Simulation summary

We ran r²SCAN on La3CuAl [C2/m, #12] and found that its density of states at the Fermi level is 0.85 per eV per atom.
We ran r²SCAN on Sc7Zr3 [C2/m, #12] and found that its density of states at the Fermi level is 1.16 per eV per atom.
When MgIn19 [P4/mmm, #123] is calculated with r²SCAN, the density of states at the Fermi level is 0.41 per eV per atom.
When TiPd8Sb2 [Immm, #71] is calculated with r²SCAN, the density of states at the Fermi level is 0.30 per eV per atom.
When Sc2HfGe2 [P4/mbm, #127] is calculated with r²SCAN, the density of states at the Fermi level is 0.84 per eV per atom.
We ran r²SCAN on GaAl3 [I4/mmm] and found that its density of states at the Fermi level is 0.37 per eV per atom.
When NiPtIn4 [P4/mmm, #123] is calculated with r²SCAN, the density of states at the Fermi level is 0.40 per eV per atom.
We ran r²SCAN on Ti5Ru4Ir [P4/mmm, #123] and found that its density of states at the Fermi level is 0.35 per eV per atom.